Calculated properties

tetragonal TeSe<sub>2</sub> [#96] by PBE → unit cell volume 386.1 Å³, number of atoms in the cell 12, volume per atom 32.18 Å³
orthorhombic hafnium niobium phosphide HfNbP [#62] by r2SCAN → cell volume V (Z = 4) 200.9 Å³
Si7Ge [Cm] by PET-OMat-S (machine-learned potential) → volume of the conventional unit cell (16 atoms) 332.2 Å³
orthorhombic In<sub>2</sub>Ga<sub>2</sub>AsBi<sub>3</sub> [#25] by PBEsol → unit cell volume 257.8 Å³, number of formula units Z 1
rhombohedral Zr<sub>3</sub>V<sub>2</sub>CN<sub>4</sub> [#166] by PET-OMat-S (machine-learned potential) → unit cell volume (hexagonal axes, 30 atoms) 327.2 Å³, volume per atom 10.91 Å³
Li2AgCrCl6 [R3] by r2SCAN+U → conventional cell volume (hexagonal axes, 30 atoms) 608.7 Å³
reidite (zirconium silicate) by CHGNet 0.3.0 (machine-learned potential) → volume of the unit cell (24 atoms) 244.1 Å³
orthorhombic manganese ruthenium platinum antimonide Mn<sub>2</sub>RuPtSb<sub>2</sub> [#31] by PBEsol → unit cell volume (Z = 2) 203.3 Å³
trigonal Zr<sub>4</sub>CSb<sub>2</sub>P [#164] by r2SCAN → volume of the conventional unit cell (Z = 1) 157.2 Å³, volume per atom 19.65 Å³
monoclinic yttrium scandium thallium selenide YScTl<sub>2</sub>Se<sub>4</sub> [#10] by HSE06 → unit cell volume 221.6 Å³, number of atoms in the cell 8
tetragonal IrRh<sub>2</sub> intermetallic [#139] by HSE06 → cell volume (Z = 2) 81.94 Å³, volume per atom 13.66 Å³
orthorhombic Fe<sub>4</sub>STe<sub>3</sub> [#25] by PBEsol → unit-cell volume 160.6 Å³, number of formula units Z 1